Computed values

At the r2SCAN+U level, NaNiPO4 [Cc] shows a volume of the conventional unit cell of 306.3 Å³ and a number of formula units Z of 4.